DFT results

Task: estimate the hybrid DFT (HSE06) result for Sc2Cu2S2TeSe (space group No. 8).
Answer: cell volume 338.1 Å³, number of formula units Z 2 and volume per atom 21.13 Å³

Task: estimate the PET-MAD-S 1.6+D3(BJ) (machine-learned potential) result for ordered Mg0.25Cd0.25Zn0.5S (space group No. 6).
Answer: cell volume 170.5 Å³ and number of atoms in the cell 8